Compound  Symmetry  Method  Electronic heat capacity coefficient γel (r2SCAN functional) [mJ/(mol K²)]
Ti2NbCN2  R3m  r2SCAN with the coupling to phonons  6.20